Crystal; Space group; Functional; L*; a* value; b* coordinate in CIELAB colour space; Metric chroma C*ab
orthorhombic AgCu₇; #65; r²SCAN; 85; 1; 9; 9
Zr3Zn4Se; I4/mcm; r²SCAN; 79; 0.00; 4; 4
tetragonal RhNi₂Ti₃; #123; r²SCAN; 69; 2; -11; 11
tetragonal AuYSb₂; #129; r²SCAN; 80; 0.00; -2; 2